Simulation summary

Cu₂SnSSe₂ (Cmc2₁, #36) was studied in PBEsol, where its unit cell volume (Z = 4) equals 519.9 Å³.
Zr₃PdZn₂ (P4mm, #99) was studied in MACE-MPA-0 (machine-learned potential), where its volume of the conventional unit cell equals 112.9 Å³ and its number of formula units Z equals 1.
In₂Bi (P6₃/mmc, #194) was studied in PBEsol, where its unit cell volume equals 167.0 Å³ and its number of formula units Z equals 2.
Within r²SCAN, Pd₅Au₂Hg₂Sb (Cmmm, #65) is found to have a cell volume of 342.8 Å³ and a number of formula units Z of 2.
SrCaPb₂TeSe₂S (Pm, #6) was studied in PET-OMat-S (machine-learned potential), where its conventional cell volume equals 243.0 Å³, its number of formula units Z equals 1 and its volume per atom equals 30.37 Å³.
Within r²SCAN, LiBO₂ (lithium metaborate) (P2₁/c, #14) is found to have a volume of the unit cell of 147.4 Å³, a number of atoms in the cell of 16 and a volume per atom of 9.210 Å³.
HfPt₂Se₂S₃Te (Cm, #8) was studied in PBE+D3(BJ), where its unit cell volume equals 387.2 Å³ and its number of atoms in the cell equals 18.
CeMg2Si2 (P4/mmm) was studied in r²SCAN, where its cell volume V equals 104.7 Å³, its number of atoms in the cell equals 5 and its volume per atom equals 20.93 Å³.